{"formula": "rhombohedral ordered K0.5Na0.5CaCl3", "sg": "R3", "xc": "r2SCAN+rVV10", "energy spacing of the two uppermost valence bands [eV]": 0.00}
{"formula": "monoclinic BiRuTe", "sg": "P21/c", "xc": "DFT (r2SCAN)", "energy spacing of the two uppermost valence bands [eV]": 0.18}
{"formula": "claudetite (As2O3)", "sg": "P21/c", "xc": "r2SCAN+rVV10", "energy spacing of the two uppermost valence bands [eV]": 0.01}
{"formula": "Rb2LiAlAs2", "sg": "Ibam", "xc": "r2SCAN+rVV10", "energy spacing of the two uppermost valence bands [eV]": 0.26}
{"formula": "SrB2H6", "sg": "R3m", "xc": "r2SCAN+rVV10", "energy spacing of the two uppermost valence bands [eV]": 0.78}
{"formula": "tetragonal CsRbPbBr4", "sg": "I4mm", "xc": "r2SCAN+rVV10", "energy spacing of the two uppermost valence bands [eV]": 1.16}
{"formula": "orthorhombic SrAlON", "sg": "Pca21", "xc": "DFT (r2SCAN)", "energy spacing of the two uppermost valence bands [eV]": 0.00}
{"formula": "trigonal LuTeI", "sg": "P3m1", "xc": "r2SCAN+rVV10", "energy spacing of the two uppermost valence bands [eV]": 0.00}
{"formula": "Rb2AgNp3O12", "sg": "R-3m", "xc": "DFT (r2SCAN)", "energy spacing of the two uppermost valence bands [eV]": 0.00}
{"formula": "cubic Rb2GeCl6", "sg": "Fm-3m", "xc": "r2SCAN+rVV10", "energy spacing of the two uppermost valence bands [eV]": 0.00}
{"formula": "trigonal BaSr2S3", "sg": "P-3m1", "xc": "r2SCAN+rVV10", "energy spacing of the two uppermost valence bands [eV]": 0.00}
{"formula": "monoclinic Rb2Ag2SrBr6", "sg": "C2/m", "xc": "r2SCAN+rVV10", "energy spacing of the two uppermost valence bands [eV]": 0.11}
{"formula": "TlBiW2O8", "sg": "C2/c", "xc": "DFT (r2SCAN)", "energy spacing of the two uppermost valence bands [eV]": 0.37}